DFT results

Rb4YCr2F12 (I41md) by r2SCAN+U → maximum altermagnetic splitting ΔE_max 0.24 eV, avg. altermagnetic splitting ΔE_avg 0.092 eV, stabilization energy of the best altermagnetic state over the best non-altermagnetic state 5.4 meV per magnetic atom
monoclinic CoMn(SeO3)2 (P21/c, monoclinic) by r2SCAN+U → maximum altermagnetic splitting ΔE_max 0.18 eV, avg. altermagnetic splitting ΔE_avg 0.044 eV, stabilization energy of the best altermagnetic state over the best non-altermagnetic state 1.8 meV per magnetic atom
MnS2 (Pnnm) by r2SCAN+rVV10 → maximum altermagnetic splitting ΔE_max 0.44 eV, avg. altermagnetic splitting ΔE_avg 0.081 eV, stabilization energy of the best altermagnetic state over the best non-altermagnetic state 28.4 meV per magnetic atom
NaCoF3 (Pnma) by r2SCAN+U → maximum altermagnetic splitting ΔE_max 0.01 eV, avg. altermagnetic splitting ΔE_avg 0.003 eV, stabilization energy of the best altermagnetic state over the best non-altermagnetic state 11.2 meV per magnetic atom
Cr2TeO6 (P21212) by r2SCAN+U → maximum altermagnetic splitting ΔE_max 0.14 eV, avg. altermagnetic splitting ΔE_avg 0.030 eV, stabilization energy of the best altermagnetic state over the best non-altermagnetic state 2.5 meV per magnetic atom
tetragonal CoMnO4 (I41md, tetragonal) by r2SCAN+U → maximum altermagnetic splitting ΔE_max 0.32 eV, avg. altermagnetic splitting ΔE_avg 0.049 eV, stabilization energy of the best altermagnetic state over the best non-altermagnetic state 1.0 meV per magnetic atom
tetragonal Mg4Mn2SiO8 (I4/mmm, tetragonal) by r2SCAN+U → maximum altermagnetic splitting ΔE_max 0.41 eV, avg. altermagnetic splitting ΔE_avg 0.116 eV, stabilization energy of the best altermagnetic state over the best non-altermagnetic state 15.8 meV per magnetic atom
MnFe2O2F4 (P42/mnm) by r2SCAN+U → maximum altermagnetic splitting ΔE_max 0.47 eV, avg. altermagnetic splitting ΔE_avg 0.179 eV, stabilization energy of the best altermagnetic state over the best non-altermagnetic state 17.6 meV per magnetic atom
brownmillerite Ca2CoFeO5 (Pnma, orthorhombic) by r2SCAN+U → maximum altermagnetic splitting ΔE_max 0.16 eV, avg. altermagnetic splitting ΔE_avg 0.013 eV
monoclinic CuNi2Sb2O6(OH)4 (P21/c, monoclinic) by r2SCAN → maximum altermagnetic splitting ΔE_max 0.19 eV, avg. altermagnetic splitting ΔE_avg 0.031 eV, stabilization energy of the best altermagnetic state over the best non-altermagnetic state 0.8 meV per magnetic atom
KMnF3 (I4/mcm) by r2SCAN+rVV10 → maximum altermagnetic splitting ΔE_max 0.00 eV, avg. altermagnetic splitting ΔE_avg 0.001 eV, stabilization energy of the best altermagnetic state over the best non-altermagnetic state 15.6 meV per magnetic atom
spinel ZnMn2O4 by r2SCAN+U → maximum altermagnetic splitting ΔE_max 0.29 eV, avg. altermagnetic splitting ΔE_avg 0.073 eV